| crystal | space group | method | rise of the phonon-limited resistivity with temperature at 300 K in r2SCAN, with any correction for spin-orbit coupling [% per K] |
|---|---|---|---|
| orthorhombic BiSc$_{2}$Te | Pbcm | Ziman's formula (on r2SCAN's electron-phonon coupling, with PBEsol's spin-orbit correction) | 0.365 |
| Cr3Si-type Nb$_{3}$Sb | - | Ziman's formula (on r2SCAN's electron-phonon coupling, with PBEsol's spin-orbit correction) | 0.371 |